First-principles data

r2SCAN run on HfMg₄N₄ [C2/c, monoclinic] finished: total magnetic moment per formula unit = 0.00 μB
LDA run on D03 NiFe₃ finished: total magnetic moment per formula unit = 8.25 μB
PBEsol run on CoCrO3 [R-3] (remark: doubtful: a reported test of magnetic order or of stability may not show what is said of it; other calculations of this phase find no net moment) finished: total magnetic moment per formula unit = 3.0 μB
AM05 run on HgV [R-3m, rhombohedral] (remark: not the ground state) finished: total magnetic moment per formula unit = 0.52 μB
r2SCAN run on Na4Ag2Mn3O6 [C2/c] finished: total magnetic moment per formula unit = 0.00 μB
WC run on Cu₁₀PtCo [C2/m, monoclinic] (remark: another spin order may be lower) finished: total magnetic moment per formula unit = 1.24 μB
r2SCAN run on Pt₂RhFe [P4/mmm, tetragonal] finished: total magnetic moment per formula unit = 4.67 μB
r²SCAN+rVV10 run on C₂₀H₁₄MnS₁₀ [P-1, triclinic] (remark: another spin order may be lower) finished: total magnetic moment per formula unit = 3.00 μB
LDA+U run on VCs₂F₄ [I4/mmm, tetragonal] finished: total magnetic moment per formula unit = 0.00 μB
r2SCAN run on TaMn2Pt9 [P4/mmm] finished: total magnetic moment per formula unit = 9.83 μB
r2SCAN run on In₂CuGeO₆ [Pbca, orthorhombic] finished: total magnetic moment per formula unit = 0.00 μB
r²SCAN+rVV10 run on In₂PtTe₅ [P-3m1, trigonal] finished: total magnetic moment per formula unit = 0.00 μB